Computed values

Mo3Nb (#71) | HSE03 | cell volume V: 127.6 Å³ | number of formula units Z: 2
scheelite-type HfSiO4 | CHGNet 0.3.0 (machine-learned potential) | cell volume V (24 atoms): 237.3 Å³ | volume per atom: 9.889 Å³
SnMn3Ca4O12 (#14) | r2SCAN+U | unit cell volume (40 atoms): 436.0 Å³
TiMgO3 (#2) | r2SCAN+D3(BJ) | unit cell volume: 139.6 Å³ | number of atoms in the cell: 10
CaBi2HfO6 (R3) | MACE-MPA-0 (machine-learned potential) | cell volume (hexagonal axes, 30 atoms): 461.0 Å³
Mn6ScAs4 (#187) | r²SCAN | unit-cell volume: 178.3 Å³ | number of formula units Z: 1
ZnSc (#227) | DFT-LDA | unit cell volume: 273.9 Å³ | number of atoms in the cell: 16
SbTaS4 (P-6m2) | DFT-LDA | unit cell volume (Z = 1): 116.9 Å³
Pa2Ru3Ge (R-3m) | r²SCAN | unit cell volume (hexagonal axes): 314.5 Å³ | number of atoms in the cell: 18
WRb3O3F3 (#146) | r²SCAN | conventional cell volume (hexagonal axes): 571.2 Å³ | number of formula units Z: 3
GaW (#57) | r²SCAN | volume of the unit cell (80 atoms): 1406 Å³ | volume per atom: 17.58 Å³
GaSb4As5 (#8) | GGA-PBEsol | volume of the conventional unit cell (Z = 2): 634.5 Å³
W7Ti8Tl8TeO40F8 (#5) | r2SCANh | unit cell volume (144 atoms): 2151 Å³
ReMo2S3Se3 (P3m1) | r2SCAN+D3(BJ) | unit cell volume (9 atoms): 170.7 Å³
Ru3VGe2 (#164) | r²SCAN | volume of the conventional unit cell (Z = 1): 81.06 Å³
Sn3GaRh2Ca2 (#8) | r²SCAN | volume of the conventional unit cell: 342.4 Å³ | number of atoms in the cell: 16 | volume per atom: 21.40 Å³
2H-ZnSe | MACE-MPA-0+D3(BJ) (machine-learned potential) | volume of the unit cell (4 atoms): 91.68 Å³
AlGaMgSe2Te2 (#5) | PET-MAD-S 1.6 (machine-learned potential) | cell volume (14 atoms): 406.3 Å³ | volume per atom: 29.02 Å³
C13H18BrNO2 (P21) | r2SCAN+rVV10 | volume of the conventional unit cell (Z = 2): 646.1 Å³
Ga3BN4 (#215) | mBEEF | volume of the unit cell (Z = 1): 78.41 Å³
SnZnAsSb (#160) | r²SCAN | cell volume (hexagonal axes): 339.7 Å³ | number of formula units Z: 3
AlInAu6 (#12) | r²SCAN | unit cell volume: 290.6 Å³ | number of formula units Z: 2 | volume per atom: 18.16 Å³
Ba3PtAu2As3 (R32) | optB88-vdW | volume of the unit cell (hexagonal axes): 750.3 Å³ | number of formula units Z: 3
CClN (#59) | PET-OMAD-S+D3(BJ) (machine-learned potential) | conventional cell volume: 114.4 Å³ | number of atoms in the cell: 6 | volume per atom: 19.07 Å³
Nd10OSe14 (#142) | revTPSS | volume of the conventional unit cell (200 atoms): 5060 Å³
Np2LiCl11 (#72) | r2SCAN+rVV10 | conventional cell volume: 1840 Å³ | number of atoms in the cell: 56 | volume per atom: 32.86 Å³
GaZn3Ni5As (#8) | r2SCAN+rVV10 | unit cell volume (20 atoms): 235.0 Å³
CGe13 (I-4m2) | r²SCAN | unit cell volume (Z = 2): 591.1 Å³
ZnMn3F8 (#111) | GGA-PBEsol | unit cell volume (Z = 1): 138.0 Å³
CuGaI2Br2 (C2) | r2SCAN+rVV10 | unit-cell volume (Z = 2): 384.5 Å³
Hf22UCaO24N16 (#1) | r2SCANh | cell volume (64 atoms): 901.1 Å³
AlZnCa (#187) | r²SCAN | unit cell volume (Z = 1): 65.61 Å³